r2SCAN with HSE06 band edges gives Al-site Ti (TiAl) in GaAlF₆ in R3̄ a (1+/0) defect level above the top of the valence band of 5.61 eV, a (1+/0) defect level below the bottom of the conduction band of 3.32 eV, a (0/1−) defect level above the top of the valence band of 8.62 eV and a (0/1−) defect level below the bottom of the conduction band of 0.30 eV.

r2SCAN+rVV10 with HSE06 band edges predicts that Ge-site Al (AlGe) in gamma-Sr₂GeSe₄ has a (0/1−) defect level above the top of the valence band of 0.68 eV and a (0/1−) defect level below the bottom of the conduction band of 2.02 eV.